First-principles data

We ran r2SCAN meta-GGA on Li2Ca2Sn3 (Cmcm, No. 63) and found that its net spin moment is 0.00 μ_B/atom.
When Na2AlNiO4 (P2/m, No. 10) is calculated with PBEsol+SOC (remark: not the ground state), the net spin moment is 0.00 μ_B/atom.
We ran r2SCAN meta-GGA on Sc2HfN3 (P-3m1, No. 164) and found that its net spin moment is 0.00 μ_B/atom.
When C10H24N2NiO6 (C2, No. 5) (at 1 GPa) is calculated with vdW-DF-cx, the net spin moment is 0.05 μ_B/atom.
When Ti3Ni2Zn3 (P-62m) is calculated with r2SCAN meta-GGA, the net spin moment is 0.00 μ_B/atom.
We ran r2SCAN meta-GGA on Pt2CuAl (P4/mmm, No. 123) and found that its net spin moment is 0.00 μ_B/atom.
We ran r2SCAN meta-GGA on MgSe (P4/nmm) and found that its net spin moment is 0.00 μ_B/atom.
We ran r2SCAN meta-GGA on MnCo3Ge (R3m, No. 160) and found that its net spin moment is 1.65 μ_B/atom.
We ran HSE06 hybrid DFT on thorium oxide sulfide (P4/nmm, No. 129) and found that its net spin moment is 0.00 μ_B/atom.
When orthorhombic zinc silicon nitride (Pna21, No. 33) is calculated with HSE06 hybrid DFT, the net spin moment is 0.00 μ_B/atom.
We ran r2SCAN meta-GGA on Ru3Ge2 (Pnma, No. 62) and found that its net spin moment is 0.00 μ_B/atom.
When Cr2Rh6Pd (C2/m, No. 12) is calculated with r2SCAN meta-GGA, the net spin moment is 0.31 μ_B/atom.
When Cs3InPu2Br9 (C2/m, No. 12) is calculated with r2SCAN+rVV10, the net spin moment is 0.73 μ_B/atom.
When FeNi2B (Pnma, No. 62) is calculated with r2SCAN meta-GGA, the net spin moment is 0.82 μ_B/atom.
We ran r2SCAN+rVV10 on Mn2Pd6Cu (P42/mnm, No. 136) and found that its net spin moment is 0.00 μ_B/atom.
We ran r2SCAN meta-GGA on Cu(SeO2)2(AsF6)2 (C2) and found that its net spin moment is 0.05 μ_B/atom.
When Co3S4 (Fd-3m) is calculated with BEEF-vdW, the net spin moment is 0.00 μ_B/atom.
We ran r2SCAN meta-GGA on Ni8CuAu3 (P-6m2, No. 187) (at 1.5 GPa) (remark: doubtful) and found that its net spin moment is 0.39 μ_B/atom.
We ran r2SCAN+U on Fe3V(PO4)4 (Pm, No. 6) and found that its net spin moment is 0.00 μ_B/atom.
We ran r2SCAN+U on Ca2NiO4 (I4/mmm, No. 139) and found that its net spin moment is 0.00 μ_B/atom.
We ran r2SCAN meta-GGA on Na3Th(CO3)4 (R32, No. 155) and found that its net spin moment is 0.05 μ_B/atom.
We ran r2SCAN meta-GGA on Fe6Pd12Au (R-3, No. 148) and found that its net spin moment is 1.23 μ_B/atom.
We ran r2SCAN meta-GGA on Ra4Ni3CoS8 (Amm2) and found that its net spin moment is 0.00 μ_B/atom.
When TiCu2 (Fd-3m, No. 227) is calculated with r2SCAN meta-GGA, the net spin moment is 0.65 μ_B/atom.